At the r²SCAN+rVV10 level, a LiTa3O8 (110) (C2/c)/GeTe (11-20) (R3m) stack shows a separation work of 0.30 J m-2, a shortest interfacial contact distance of 2.06 angstrom and an interface dipole potential of -1.06 eV.

At the r²SCAN+rVV10 level, V2Te9 (space group C2/c, no. 15) shows a main component Vzz of the EFG tensor at V of 2.91 ×10²¹ V/m², a ηQ(V) of 0.48, a magnitude of the V quadrupole coupling constant of 3.66 MHz and a highest pure quadrupole resonance frequency of vanadium of 0.766 MHz.

At the DFT (r2SCAN) level, NaCa2Nb4S14 (space group P-1) (no spin) shows a formation energy from the elements of -1.18 eV per atom.

According to DFT (r2SCAN), NaGaH4 (space group Cmcm) has an elastic stiffness constant C44 of 10.2 GPa, an elastic stiffness constant C55 of 3.1 GPa and an elastic stiffness constant C66 of 8.9 GPa.